Calculated properties

Mg2Ba5 in Ibam
functional: r2SCAN
energy above the convex hull: 34 meV atom⁻¹
cohesive energy: 1.95 eV atom⁻¹
crystal density: 3.38 g/cc

ScAuSe2 in R-3m
functional: r2SCAN+rVV10
energy above the convex hull: 106 meV atom⁻¹
cohesive energy: 4.51 eV atom⁻¹
crystal density: 6.49 g/cc
energy of formation including the spin-orbit interaction: -1.134 eV atom⁻¹

K4Ac3US8 in R-3m
functional: r2SCAN+rVV10
energy above the convex hull: 12 meV atom⁻¹
cohesive energy: 4.94 eV atom⁻¹
crystal density: 4.64 g/cc
energy of formation including the spin-orbit interaction: -2.068 eV atom⁻¹

AlAg2BSe4 in I-4
functional: r2SCAN
energy above the convex hull: 37 meV atom⁻¹
cohesive energy: 3.63 eV atom⁻¹
crystal density: 5.41 g/cc